{"compound": "calcium telluride", "space_group": "P63/mmc, no. 194", "method": "DFT (PBEsol)", "unit cell volume (Z = 2) [Å³]": 126.1}